Computed values

Mg2AlO2(BO3) in No. 55 by r2SCAN shifted to the HSE06 gap → direct absorption onset at α = 1 μm⁻¹ 7.36 eV, calculated onset energy in excess of the band gap Eg 0.09 eV, direct absorption onset at α = 10 μm⁻¹ 8.02 eV, direct absorption coefficient at 589 nm 0.00 per μm, ideal solar cell efficiency for a 0.5 μm thick absorber with direct absorption only 0.0 %